## orthorhombic Al5 Co2 Ni2 Ru1 (Amm2, no. 38)
PET-OMat-S (machine-learned potential) results
lowest Γ-point phonon frequency excluding acoustic modes (imaginary reported as negative): 92.56 cm-1

## orthorhombic Ag5 Ba2 In4 (Fmmm, no. 69)
r²SCAN results
5p orbital population per Ba atom (occupied states): 6.0
occupied Ba 5p band centre relative to EF: -14.25 eV
4d orbital population per Ag atom (occupied states): 9.8
occupied Ag 4d band centre relative to EF: -5.08 eV
5s orbital population per In atom (occupied states): 1.4
occupied In 5s band centre relative to EF: -5.64 eV

## WCoP8 (P-31c)
r²SCAN results
volume-normalised absorption cross-section of a small spherical particle in water over 400–700 nm: 7.5 μm²/μm³
volume-normalised absorption cross-section of a small spherical particle in water over 700–1350 nm: 2.6 μm²/μm³

## tetragonal B2 V3 (P4/mbm, no. 127)
r²SCAN results
Im ε_inter at ħω = 3 eV: 22
Im ε_inter at ħω = 5 eV: 12

## tetragonal HgCdTe2(100) [zincblende (110)]/chalcopyrite-type ZnSnSb2(110), fit 2
HSE results
remark: not checked against measurements
valence-band offset (film minus the substrate): -0.59 eV
conduction-band offset (film minus the substrate): -0.50 eV

## Ni(NH2SO3)2·4H2O (P-1)
r2SCAN+U+rVV10 results
3p orbital population per S atom (occupied states): 1.3
S 3p-band center vs. VBM (occupied states): -6.77 eV
2p orbital population per O atom (occupied states): 4.9
O 2p-band center vs. VBM (occupied states): -3.61 eV

## orthorhombic B2 Ca1 Os1 (Pnma, no. 62)
r²SCAN results
magnetization M: 0.00 μB/atom

## AgCd2GaS4 (Pmn21)
LDA results
theoretical bandgap: 0.90 eV
expt.: optical gap 2.15 eV (orthorhombic, 300 K)

## cubic Pt1 Sb1 Tm1 (F-43m, no. 216), Te on the Sb site (Te(Sb))
DD-RSH-CAM results
remark: further charges may be stable; 4f levels left out
transition level ε(+/0) measured from the VBM: 0.62 eV
transition level ε(+/0) measured down from the CBM: 0.00 eV

## monoclinic Ge2 O27 W9 (Cm, no. 8)
r2SCAN+U results
germanium 4s density of states at the Fermi energy per eV per germanium atom: 0.001
germanium 4p density of states at the Fermi energy per eV per germanium atom: 0.047
tungsten 5d density of states at the Fermi energy per eV per tungsten atom: 0.40
oxygen 2p density of states at the Fermi energy per eV per oxygen atom: 0.025

## monoclinic Al2 As4 Be1 Ge2 (C2, no. 5)
r2SCAN+rVV10 results
energy relative to competing phases: 15 meV atom⁻¹
cohesion energy: 3.89 eV/atom

## monoclinic Cu1 F2 N2 (C2/m, no. 12)
r2SCAN+rVV10 and HSE06 results
high-frequency dielectric constant: 2.11
ionic part of the relative permittivity: 1.29
refraction index: 1.45
optical anisotropy Δn: 0.080
reflectance R (hν < Eg): 0.034
optical polarizability: 4.43 Å³ per formula unit